Calculated properties

When C12H26S2 (P-1) is calculated with r2SCAN+rVV10, the theoretical direct band gap is 4.87 eV. We ran HSE06 on Ti2GeO6 (P-31m) and found that its theoretical direct band gap is 3.55 eV. Experiment gives ZnGa2Se4 (I-4) a band gap of 2.2 eV (defect chalcopyrite, 298 K, approximate). When defect chalcopyrite ZnGa2Se4 (I-4) is calculated with GW (G₀W₀@r2SCAN), the theoretical direct band gap is 2.90 eV, the renormalisation factor Z at the valence-band maximum is 0.77, the quasiparticle weight at the conduction band minimum is 0.80, the theoretical band gap with SOC is 2.77 eV and the theoretical lowest direct bandgap including spin-orbit interaction is 2.77 eV. We ran HSE06 on YAlO3 (Imma) and found that its theoretical direct band gap is 6.02 eV and its theoretical band gap with SOC is 6.02 eV. When K3AsO3S (R3c) is calculated with HSE06, the theoretical direct band gap is 4.76 eV and the theoretical band gap with SOC is 4.74 eV. We ran HSE06 on CuHfF6 (Fm-3m) and found that its theoretical direct band gap is 4.48 eV and its theoretical band gap with SOC is 4.30 eV. When Sr3PbBr8 (C222) is calculated with HSE06, the theoretical direct band gap is 5.06 eV, the theoretical band gap with SOC is 4.12 eV and the theoretical lowest direct bandgap including spin-orbit interaction is 4.24 eV. When Li2ScInCl6 (R-3) is calculated with HSE06, the theoretical direct band gap is 4.22 eV and the theoretical band gap with SOC is 3.92 eV. We ran HSE06 on SrRuO3 (C2/c) and found that its theoretical direct band gap is 1.14 eV. When AgAsS (Pnma) is calculated with HSE06, the theoretical direct band gap is 0.71 eV, the mass density is 5.02 g cm⁻³ and the decomposition energy ΔEd (compound minus competing phases) is 10 meV atom⁻¹. When Rb3Ru2O8 (R-3m) is calculated with HSE06, the theoretical direct band gap is 0.21 eV. When Cd4TeSe2S (I-42m) is calculated with HSE06, the theoretical direct band gap is 1.56 eV. When Cs2AgFeBr6 (Fm-3m) is calculated with HSE06, the theoretical direct band gap is 1.65 eV. We ran HSE06 on C2H4ONF (P-1) and found that its theoretical direct band gap is 6.52 eV and its theoretical band gap with SOC is 6.43 eV. We ran r2SCAN on K2PuSi2O6 (R-3m) and found that its theoretical direct band gap is 1.24 eV. When TlH4Cl (C2/m) is calculated with HSE06, the theoretical direct band gap is 3.82 eV, the theoretical band gap with SOC is 3.41 eV and the theoretical lowest direct bandgap including spin-orbit interaction is 3.41 eV. We ran HSE06 on CsCaBiCl6 (P312) and found that its theoretical direct band gap is 5.12 eV, its theoretical band gap with SOC is 3.88 eV and its theoretical lowest direct bandgap including spin-orbit interaction is 3.90 eV. When Rb2KUSe4 (P2/m) is calculated with HSE06, the theoretical direct band gap is 1.79 eV. We ran HSE06 on Cs2La2HfS6 (C2/m) and found that its theoretical direct band gap is 3.26 eV, its theoretical band gap with SOC is 3.16 eV and its theoretical lowest direct bandgap including spin-orbit interaction is 3.26 eV. We ran HSE06 on C14H12Cl2N2O (P-1) and found that its theoretical direct band gap is 3.17 eV and its theoretical band gap with SOC is 3.14 eV. When ZnWN2 (P63mc) is calculated with HSE06+D3, the theoretical direct band gap is 2.10 eV, the theoretical band gap with SOC is 0.63 eV, the mass density is 11.31 g cm⁻³ and the decomposition energy ΔEd (compound minus competing phases) is 36 meV atom⁻¹. When C9H3FMn2O6 (C2/c) is calculated with r2SCAN+rVV10, the theoretical direct band gap is 2.15 eV. When InBrCl2 (P-1) is calculated with HSE06, the theoretical direct band gap is 4.36 eV and the theoretical band gap with SOC is 4.32 eV. When SrZnOS (Cmc21) is calculated with r2SCAN, the theoretical direct band gap is 3.09 eV. When Ba2ScGaS5 (Cmc21) is calculated with r2SCAN+rVV10, the theoretical direct band gap is 2.24 eV. We ran HSEsol on InTeS (P21/c) and found that its theoretical direct band gap is 0.99 eV, its theoretical band gap with SOC is 0.53 eV, its mass density is 5.63 g cm⁻³ and its decomposition energy ΔEd (compound minus competing phases) is 57 meV atom⁻¹. When NiGaO3 (P-1) is calculated with HSE06, the theoretical direct band gap is 2.18 eV. We ran r2SCAN+rVV10 on ZnMnTeSe (R3m) and found that its theoretical direct band gap is 2.02 eV and its theoretical band gap with SOC is 1.66 eV. When NH4LuP2O7 (P21/c) is calculated with HSE06, the theoretical direct band gap is 7.00 eV and the theoretical band gap with SOC is 6.90 eV. We ran HSE06 on inverse spinel MgFe2O4 (Imma) and found that its theoretical direct band gap is 3.09 eV. In the lab, S (native sulfur, Fddd) shows a band gap of 2.6 eV (approximate). When S (C2) is calculated with HSE06, the theoretical direct band gap is 3.27 eV and the theoretical band gap with SOC is 3.08 eV. We ran HSE06 on C10H18P2Sn (C2/c) and found that its theoretical direct band gap is 3.09 eV, its theoretical band gap with SOC is 3.08 eV and its theoretical lowest direct bandgap including spin-orbit interaction is 3.08 eV.